Simulation summary

Formula  Symmetry  Case  Functional  Calculated energy gap [eV]
Mo(Se1−xTex)2 (x = 0.1165)  P63/mmc  random alloy  DFT-HSE06  1.38